Cu2CdGeTe2Se2 (space group C2) was studied in r2SCAN with spin–orbit coupling (remark: The undoped crystal's own electrons and holes change the coefficient by 10 μV/K or more up to 10¹⁸ per cm³ at 300 K, up to 10¹⁹ at 600 K and up to 10²⁰ at 900 K, and the second set's often at heavier doping and lower temperature too. Those values, of which some even have their sign reversed, hang on the gap, and on giving electrons and holes the same relaxation time. r2SCAN usually makes a gap too narrow. HSE06 gives these bands a gap of 0.69 eV), where its intrinsic S at T = 300 K along the principal axis with the smallest σ equals -216 μV K⁻¹, its intrinsic S at T = 600 K along the principal axis with the smallest σ equals -150 μV K⁻¹ and its intrinsic S at T = 900 K along the principal axis with the smallest σ equals -46 μV K⁻¹.